First-principles data

formula; symmetry; theory; result
GaF3; R-3m; LDA; "cell volume (hexagonal axes) 157.3 Å³; number of atoms in the cell 12; volume per atom 13.11 Å³"
TiMoRu2; Cmcm, #63; HSE06; "unit cell volume 229.5 Å³; number of atoms in the cell 16"
TiMoCo6; Pmm2, #25; PET-OMat-S (machine-learned potential); volume of the unit cell (8 atoms) 92.55 Å³
ZnBeSe2; I-42d, #122; LDA; cell volume V (Z = 4) 300.7 Å³
CaYGaGeO6; P2_1, #4; r2SCAN+rVV10; volume of the conventional unit cell (20 atoms) 212.6 Å³
Na3MnSiO4(BO3); P2_1/m, #11; r2SCAN+U; "unit cell volume (Z = 2) 291.5 Å³; volume per atom 11.21 Å³"
TaCo2As2; P-3m1, #164; HSE06; "conventional cell volume 71.95 Å³; number of formula units Z 1"
K2InAlF8; P1; r2SCAN; "cell volume V 185.0 Å³; number of formula units Z 1; volume per atom 15.42 Å³"
Sr2PdPt3Al4; P-4m2, #115; r2SCAN; "cell volume 197.6 Å³; number of atoms in the cell 10"
Ca2YSbO6; Fm-3m, #225; MACE-MPA-0 (machine-learned potential); "cell volume V 575.7 Å³; number of formula units Z 4"
CuInSeS; I212121; HSE06; "cell volume (Z = 4) 370.4 Å³; volume per atom 23.15 Å³"
HgZnS2; P3m1; PET-MAD-S 1.6 (machine-learned potential); "cell volume V 90.61 Å³; number of atoms in the cell 4"
BiAsN2F2; C2/c, #15; PBE+D3(BJ); "unit cell volume (Z = 4) 375.2 Å³; volume per atom 15.63 Å³"
LaCr2B6; Immm, #71; PBE; "unit cell volume 172.6 Å³; number of atoms in the cell 18"
La16InGa15O48; R-3; HSE06; "unit cell volume (hexagonal axes) 2851 Å³; number of atoms in the cell 240; volume per atom 11.88 Å³"
TiRuGe; P-6m2, #187; PBEsol; "cell volume V 44.15 Å³; number of formula units Z 1; volume per atom 14.72 Å³"
NaLiTa2O6; R3, #146; SevenNet-0 (machine-learned potential); "volume of the unit cell (hexagonal axes) 373.0 Å³; number of formula units Z 3; volume per atom 12.43 Å³"
A15 V3Ni; -; HSE06; "volume of the conventional unit cell 98.17 Å³; number of atoms in the cell 8; volume per atom 12.27 Å³"
Al4TeSe2S; P3, #143; PET-OMat-S+D3(BJ) (machine-learned potential); unit cell volume (24 atoms) 605.0 Å³
Sr3MoO6; R-3; PBEsol; "conventional cell volume (hexagonal axes) 938.4 Å³; number of formula units Z 6; volume per atom 15.64 Å³"
AgAs; P-3m1; rMS-RPBEl; "volume of the conventional unit cell 87.70 Å³; number of formula units Z 2"
Sc6C; P-31m, #162; PET-OMAD-S (machine-learned potential); "volume of the unit cell 150.3 Å³; number of atoms in the cell 7"
AgCo2Al3; P4/mmm; PBEsol; "conventional cell volume 76.86 Å³; number of atoms in the cell 6"
Mg4Pt2Ag; R-3m, #166; r2SCAN; "unit cell volume (hexagonal axes) 378.0 Å³; number of atoms in the cell 21"